r²SCAN gives VNi<sub>15</sub>In<sub>4</sub> [P4/mmm] a states at the Fermi level of 0.59 per eV per atom.
r²SCAN gives FeCu3 [P4/mmm] a states at the Fermi level of 0.45 per eV per atom.